Calculated properties

crystal & symmetry & case & functional & remark & result \\
\hline
Co5FeTi4 & P4/mmm, No. 123 & - & DFT-r2SCAN & - & log moment slope with log volume 1.32; hydrostatic bulk modulus 167 GPa \\
BeSi2Te & R3m, No. 160 & - & r²SCAN+rVV10 & - & theoretical least direct gap 1.67 eV \\
MnO6Ta2 & Pbcn, No. 60 & - & DFT-HSE06 & - & sizes of the largest moments within atomic spheres (Mn) 4.14 μB \\
HfSn/Ge(111) contact & - & - & DFT-r2SCAN & - & interface energy 0.13 J/m² \\
Sr2Ni5Ge4 & Fmmm & - & DFT-r2SCAN & - & width of hyperbolic range 0.00 eV; mean interband ε2 from 800 to 2500 nm 28 \\
Co4Fe3Ir & P4/mmm, No. 123 & - & DFT-r2SCAN & - & volume 11.8 Å³/atom \\
HgMg3Mn2Te6 & P3m1, No. 156 & - & MACE-MPA-0 (machine-learned potential) & not the ground state & energy of formation -0.53 eV/atom \\
cubic NaCl(100)/orthorhombic SrBi2Ta2O9(100) interface & - & - & r²SCAN+rVV10 with HSE06 band edges & - & valence offset (film less substrate) -0.380 eV; conduction offset (film less substrate) 2.57 eV \\
Sc(HCO2)3 & R-3c, No. 167 & - & r²SCAN+rVV10 & - & bulk modulus 25 GPa \\
CGaTi3 & Cmcm, No. 63 & - & DFT-r2SCAN & - & energy of formation -0.76 eV/atom \\
AlNaSi & P4/nmm, No. 129 & - & DFT-r2SCAN & - & states at the Fermi level 0.13 per eV per atom \\
BaP4Te2 & Pnma, No. 62 & S-on-P substitution, 4c position, (x, y, z) = (0.1, 0.25, 0.67), growth chemical potentials minimizing the defect's E_form & r²SCAN+rVV10 with HSE06 band edges & further charges may be stable & formation energy with Fermi level in mid gap 1.31 eV \\